{"compound": "rhombohedral CsHoS2", "space_group": "#166", "method": "r²SCAN+rVV10", "electron effective mass mn* (density of states) [mₑ]": 1.1, "Nc at 300 K [cm⁻³]": 3e+19, "energy offset of the second conduction band from the first [eV]": 2.04, "hole effective mass [mₑ]": 0.92, "m*_DOS,h [mₑ]": 1.9, "effective density of states in the valence band at 300 K [cm⁻³]": 6.4e+19}
{"compound": "Na3BiMg2O6", "space_group": "C2/m", "method": "r²SCAN", "electron effective mass mn* (density of states) [mₑ]": 0.48, "Nc at 300 K [cm⁻³]": 8.5e+18, "energy offset of the second conduction band from the first [eV]": 4.42, "hole effective mass [mₑ]": 4.9, "m*_DOS,h [mₑ]": 8.2, "effective density of states in the valence band at 300 K [cm⁻³]": 5.9e+20}
{"compound": "cubic BN", "space_group": "#216", "method": "r²SCAN", "electron effective mass mn* (density of states) [mₑ]": 0.88, "Nc at 300 K [cm⁻³]": 2.1e+19, "energy offset of the second conduction band from the first [eV]": 4.83, "hole effective mass [mₑ]": 0.62, "m*_DOS,h [mₑ]": 2.2, "effective density of states in the valence band at 300 K [cm⁻³]": 8e+19}
{"compound": "triclinic C11H12Cl2N2OS", "space_group": "#2", "method": "r²SCAN+rVV10", "electron effective mass mn* (density of states) [mₑ]": 13, "Nc at 300 K [cm⁻³]": 1.2e+21, "energy offset of the second conduction band from the first [eV]": 0.02, "hole effective mass [mₑ]": 13, "m*_DOS,h [mₑ]": 12, "effective density of states in the valence band at 300 K [cm⁻³]": 9.8e+20}